When ordered CdTe0.5S0.5 [R3m] (carriers: both) is calculated with HSE06 with spin-orbit coupling where it matters, at 300 K, the density-of-states mass of the electrons in HSE06 is 0.13 mₑ and the density-of-states mass of the holes in HSE06 is 0.49 mₑ.